Simulation summary

Crystal & Space group & Method & Calculated E$_{g}$ (one spin channel) [eV] \\
\hline
Rb$_{3}$LaF$_{7}$ (rubidium lanthanum fluoride) & Cm & HSE06 & 8.30 \\
Rb$_{3}$LiMn$_{2}$Br$_{9}$ (rubidium lithium manganese bromide) & P$\bar{3}$m1 & HSE06 & 4.35 \\